[strained cells' stresses (r2SCAN+rVV10)] chalcopyrite cadmium silicon phosphide, temperature: 600, carriers: holes, doping: 19: longitudinal elastic constant supplied to AMSET = 142 GPa
[r2SCAN] RhCu (P4/nmm): Rh 4d PDOS at EF (states/eV/Rh atom) = 1.41, Cu 3d PDOS at EF (states/eV/Cu atom) = 0.19
[PET-MAD-S 1.6+D3(BJ) (machine-learned potential)] Li4In2Al2Se3S5 (P1) (remark: without LO-TO splitting): highest optical phonon frequency at Γ = 453 cm⁻¹
[r2SCAN+U+rVV10] Fe2InCl8 (Cm): valence band effective density of states Nv at 300 K = 5e+20 per cm³, energy separation to the next valence band of the same spin = 0.86 eV, energy spacing ΔE between the α- and β-spin valence-band tops = 0.56 eV
[r2SCAN] ZnCoRhO4 (Imma): V/N = 10.2 Å³/atom
[rev-vdW-DF2] Y4Zr (I4/m): average DOS within approximately ±0.2 eV of the Fermi level = 1.332 states/eV per atom
[r2SCAN] AgAsTeO6 (P-31c), temp. 300 K: frequency at 50% cumulative lattice thermal conductivity for 100 nm grains = 141 cm⁻¹, frequency at 90% cumulative lattice thermal conductivity for 100 nm grains = 334 cm⁻¹
[HSE06] NbRhCo2 (P4/mmm): V/N = 12.5 Å³/atom
[r2SCAN] LuIrCu (Imma): total magnetic moment per atom = 0.00 Bohr magnetons per atom
[r2SCAN+rVV10] AgCd2InSe4 (I-42m), (101) surface, ending in half a plane of Ag over Se, from the bulk band edges: surface EA = 5.11 eV
[r2SCAN+rVV10] zinc aluminum telluride (ZnAl2Te4) (I-4): single-axis rms displacement u_rms (Zn, 0 K) = 0.050 Å, single-axis rms displacement u_rms (Al, 0 K) = 0.054 Å, single-axis rms displacement u_rms (Te, 0 K) = 0.041 Å
[r2SCAN] Ta3SnC2 (P6_3/mmc): V/N = 14.0 Å³/atom
[PBEsol] W2IrRh (P4/mmm), (110) surface, 3.9 Å film: E_vac − EF = 4.64 eV
[r2SCAN+rVV10] C8H26Br6O4S4Te (P-1): energy spacing of the two uppermost valence bands = 0.28 eV
[r2SCAN+rVV10] Cs3Ca2NpS6 (C2/m): energy above the convex hull = 15 meV per atom, cohesion energy = 4.38 eV/atom, calculated density = 4.32 g cm⁻³, formation energy per atom including spin-orbit coupling = -1.872 eV/atom
[HSE06 + SOC] NbSe2Br2 (C2/m): intrinsic electrical conductivity divided by the relaxation time at 900 K = 0.00053 ×10¹⁸ per Ω m s